Computed values

HISS+SOC predicts that the (10-10) surface of Ga2AlSb3 (P63mc) (7.5 Å film) (remark: doubtful: it includes the strain energy of another functional's geometry) has a surface energy of 0.5 J/m2.
DFT-r2SCAN gives the (10-17) surface of Zr3Al4C6 (R-3m) (ending in Al over C and C) a surface energy of 1.7 J/m2.